Computed values

YNbO4 (P2/c), at 2.5 GPa by HSE06+BSE => lowest direct exciton binding energy 1.075 eV, energy of the first bright exciton 4.800 eV, refractive index at 589 nm including excitonic effects 2.245